DFT results

We ran PET-MAD-S 1.6 (machine-learned potential) on tetragonal Au2PtIn (I4/mmm, No. 139) and found that its C44 is 20.77 GPa, its ν (Hill average) is 0.408, its speed of sound (longitudinal, polycrystalline) is 3.124 km/s, its speed of sound (shear waves, polycrystal) is 1.230 km/s and its Debye temperature from elastic constants is 159.2 K.

We ran DFT-PBEsol on cubic MgScPtZn (F-43m, No. 216) and found that its C44 is 68.62 GPa, its free-carrier plasma energy averaged over all directions is 5.731 eV, its (ρλ)_avg over directions is 9.809 10⁻¹⁶ Ω m², its ν (Hill average) is 0.325, its speed of sound (longitudinal, polycrystalline) is 4.453 km/s and its speed of sound (shear waves, polycrystal) is 2.270 km/s.